At the r²SCAN level, Hf2Rh3Zn2 (C2/m) shows a colour CIELAB (L*) of 75, a colour CIELAB (a*) of 0.00, a colour CIELAB (b*) of 7 and a colour CIELAB (C*) of 7. According to r²SCAN, PdBr3F (C2/m) has a colour CIELAB (L*) of 66, a colour CIELAB (a*) of -1, a colour CIELAB (b*) of 6 and a colour CIELAB (C*) of 6.